Computed values

- Co5GaAs (space group P4/mmm): DFT (PBEsol) (remark: doubtful: it relaxed to a cell whose proportions differ from the given one's by over 8%; another spin order may be lower) total spin moment 4.60 μB per formula unit
- CoSn (space group Pm-3m): LDA+SOC (remark: another spin order may be lower) total spin moment 0.52 μB per formula unit
- Pb6Zr15N10 (space group P-3m1): DFT (r2SCAN) total spin moment 0.00 μB per formula unit
- Na2CoO3 (space group Cmc21): r2SCAN+rVV10 total spin moment 0.00 μB per formula unit
- Na3CrTi2Te6 (space group C2/m): r2SCAN+rVV10 total spin moment 5.00 μB per formula unit
- Sr2Hf2(O2)F10 (space group C2/m): r2SCAN+rVV10 total spin moment 0.00 μB per formula unit
- CaCu2Ga2 (space group I4/mmm): DFT (r2SCAN) total spin moment 0.00 μB per formula unit
- trigonal LiNbO3: r2SCANh total spin moment 0.00 μB per formula unit